## Pt<sub>4</sub>VSi<sub>5</sub> (space group P3m1), (0001) in-plane biaxial strain of +2.4%
r2SCAN meta-GGA results
calculated bandgap: 0.0 eV

## V<sub>3</sub>BrCl<sub>2</sub>F<sub>6</sub> (space group C2/m)
r2SCAN+U+rVV10 results
ρ<sub>calc</sub>: 3.36 g cm⁻³
decomposition energy (negative if stable): 36 meV atom⁻¹

## GaSe (space group Fm-3m)
DFT-LDA results
remark: doubtful: it includes the strain energy of another functional's geometry
relative energy vs. the I4/mmm polymorph: 0.78 meV atom⁻¹

## CrB<sub>2</sub>O<sub>6</sub> (space group Ibam)
r2SCAN shifted to the HSE06 gap results
zero-frequency electronic refractive index: 2.18
ε<sub>inf</sub>: 4.75
RI at 589 nm: 2.36
Δn (long-wavelength limit): 0.286
birefringence Δn at 589 nm: 0.416
direct absorption onset at α = 1 μm⁻¹: 2.74 eV

## ordered Hf<sub>0.75</sub>Ti<sub>0.25</sub>O<sub>2</sub> (space group I-42m)
r2SCAN meta-GGA results
remark: signs depend on the cell's orientation
d14 coefficient for second-harmonic generation: -1.43 pm/V

## La4Te3SeS2 (space group Pm)
PET-OMat-S+D3(BJ) (machine-learned potential) results
ΔE<sub>f</sub>: -1.7 eV/atom

## GaFe<sub>4</sub> (space group I4/m)
r2SCAN+SOC results
net spin magnetization: 1.99 T

## Cu2InGaS4 (space group I-4), +0.75% uniaxial strain along [110]
PET-OMAD-S (machine-learned potential) results
volume: 20 Å³ per atom